HfZr2As3 (No. 71) by r2SCAN -> heat of formation -1.20 eV per atom